DFT results

| Compound | Space group | Method | Result |
|---|---|---|---|
| CsCl-type CaHg | Pm-3m, No. 221 | DFT (PBEsol) | volume of the unit cell (2 atoms) 51.92 Å³ |
| La2Ga2TeSe3 | Pm | TPSSh | unit cell volume 205.7 Å³; number of atoms in the cell 8 |
| anti-NiAs-type NbN | - | WC | volume of the conventional unit cell (Z = 2) 41.67 Å³ |
| lithium niobate-type MgGeO3 | - | r2SCAN meta-GGA | unit cell volume (hexagonal axes) 283.5 Å³; number of formula units Z 6 |